First-principles data

| Crystal | Space group | System | Theory | Result |
|---|---|---|---|---|
| tetragonal nickel monoaluminide | P4/mmm, tetragonal | substitutional Fe impurity at the Ni site (Fe_Ni), 25% Fe doping, -1% biaxial strain in the (001) plane | DFT (r2SCAN) | density of states within about 0.4 eV of the Fermi level 0.377 states/eV per atom; spin polarisation near the Fermi level 19.48 %; net spin moment of the cell 1.563 μB; largest spin moment on one atom 1.756 μB |
| orthorhombic Li2MgF4 | Cmmm, orthorhombic | - | r2SCAN+U | density 2.68 g/cm³ |
| InBO2 | P21 | - | optB86b-vdW | magnetic moment 0.00 μB/atom |
| trigonal Sn5Sb4Te3 | P-3m1, trigonal | - | r2SCAN+rVV10 | width of the hyperbolic range of photon energy 0.00 eV; chroma C* 2; lightness L* 92; redness a* -1; yellowness b* 1; least plasma energy over polarisations 4.46 eV |
| Sr2TaVO6 | C2/m | double counting: following, kelvin: 600 | PBEsol+DMFT at 600 K, paramagnetic | gap of the paramagnet by DMFT 1.0 eV; paramagnet's largest lasting local moment along one axis by DMFT 1.9 μB; largest instantaneous local moment along one axis by DMFT 2.14 μB |
| Fe2VAl | Fm-3m | - | DFT (r2SCAN) | density 6.96 g/cm³; cohesive energy 4.66 eV/atom |
| monoclinic P4OS4 | P21, monoclinic | - | r2SCAN+D4 | density 2.25 g/cm³; energy above competing phases 56 meV/atom |
| monoclinic Li2SnGeO4 | C2, monoclinic | - | DFT (r2SCAN) | formation energy -1.85 eV/atom |